At the DFT-r2SCAN level, Zn4GeO6 in P3 shows a shear modulus of 35 GPa and a Young's modulus of 93 GPa. According to DFT-PBEsol, Mg2BeZn3Te6 in P3m1 (remark: without LO-TO splitting) has a highest zone-center phonon of 460 cm-1.